{"compound": "ScPd2Ga", "space_group": "Fm-3m", "method": "r2SCAN", "calculated band gap Eg [eV]": 0.0}
{"compound": "hexagonal CdTe", "space_group": "No. 176", "method": "r2SCAN+rVV10", "energy above hull (E_hull) [meV/atom]": 138, "E_coh per atom [eV per atom]": 2.30, "mass per unit volume [g/cm3]": 4.70, "SOC-corrected formation energy [eV per atom]": -0.371, "experiment": "CdTe (F-43m): density 5.86 g/cm³ (300 K), formation enthalpy -92.5 kJ/mol (single crystal, 298 K); CdTe (β, F-43m): cohesive energy 2.08 eV per atom (298 K)"}
{"compound": "tetragonal InGaSb2(112) [zincblende (110)] grown on cubic AlSb(110)", "method": "r2SCAN+rVV10", "remark": "not checked against measurements", "hole barrier from InGaSb2 into AlSb [eV]": 0.51, "electron barrier from AlSb into InGaSb2 [eV]": -0.89}
{"compound": "tetragonal Sc5Mg4Al", "space_group": "No. 123", "method": "r2SCAN", "reflectance (λ = 450 nm) [%]": 58, "reflectance (λ = 550 nm) [%]": 57, "reflectance (λ = 633 nm) [%]": 57, "reflectance (λ = 650 nm) [%]": 56}
{"compound": "tetragonal MgRu2Al3", "space_group": "No. 123", "method": "r2SCAN", "remark": "metallic, and in good metals electrons carry most of the heat", "electronic thermal conductivity κe at 300 K estimated using the Wiedemann-Franz law [W m-1 K-1]": 88, "ratio of bulk modulus to shear modulus": 1.39, "longitudinal wave speed cL [km/s]": 6.63, "speed of sound (transverse waves) [km/s]": 4.01, "average elastic wave velocity vm [km/s]": 4.44, "Debye temperature (ΘD) [K]": 539, "amorphous limit of the lattice thermal conductivity [W m-1 K-1]": 1.4}
{"compound": "hexagonal ZrRhPt", "space_group": "No. 194", "method": "HSE06", "bulk modulus B0 [GPa]": 213}
{"compound": "orthorhombic ScPtCu", "space_group": "No. 63", "method": "r2SCAN", "imaginary part of the dielectric constant due to interband transitions at 3 eV": 12, "imaginary part of the dielectric constant due to interband transitions at 5 eV": 13}
{"compound": "hexagonal Ti4AgGaC2", "space_group": "No. 194", "method": "r2SCAN", "on-site magnetic moment m_Ag [Bohr magnetons]": 0.08}
{"compound": "tetragonal ScMg2Rh", "space_group": "No. 99", "method": "r2SCAN", "principal component of the electric field gradient at the scandium site [×10²¹ V/m²]": 1.10, "η of the EFG at Sc": 0.00, "magnitude of e²qQ/h at the Sc site [MHz]": 5.87, "frequency of the uppermost Sc NQR line [MHz]": 1.26, "principal component of the electric field gradient at the rhodium site [×10²¹ V/m²]": 0.51, "η of the EFG at Rh": 0.00}
{"compound": "amorphous Al2SiO5", "system": "interstitial K, mean over sites, Fermi level at the valence band's top, against bcc K", "method": "r2SCAN", "remark": "the same calculation in HSE06 failed its lab check; a learned potential made the glass", "formation energy in charge state +1 [eV]": -4.39, "formation energy in charge state 0 [eV]": -0.02}
{"compound": "tetragonal ZrPdGa5", "space_group": "No. 123", "method": "r2SCAN", "bulk modulus B0 [GPa]": 106}
{"compound": "Mg2CrSbO6", "space_group": "P21/m", "method": "HSE06", "ε∞": 3.93, "optical refractive index": 1.98, "linear birefringence": 0.050, "R (below Eg)": 0.109, "αel [Å³ per formula unit]": 12.0}